PBEsol run on Si: the Si(001) surface with 1 As, 2 B and 1 H added, structure 80254e finished: net change in energy since the start = -4.23 eV
PBEsol run on Ru: the Ru(0001) surface with 3 N and 3 H added, and 1 Ru removed, structure 591b37 finished: net change in energy since the start = 0.26 eV
PBEsol run on BN: monolayer hexagonal BN with 1 C and 1 O added, and 3 B removed, structure 478b2c finished: net change in energy since the start = -9.62 eV
PBEsol run on MoSe2: monolayer MoSe2 with 1 C, 1 O and 1 H added, and 1 Se removed, structure d8c86e finished: net change in energy since the start = -0.68 eV
PBEsol run on GaAs: GaAs with 3 As added, in charge state −1, structure a0e6c9 finished: net change in energy since the start = -0.26 eV
PBEsol run on TiN: the TiN(001) surface with 1 O, 1 Si, 2 Ti and 2 H added, and 1 N removed, structure 05f081 finished: net change in energy since the start = 0.05 eV
PBEsol run on Ge: the Ge(001) surface with 3 O and 2 H added, structure c8385b finished: net change in energy since the start = -2.79 eV
PBEsol run on Cu: the Cu(100) surface with 1 Cu and 2 Si added, structure 38836c finished: net change in energy since the start = -1.09 eV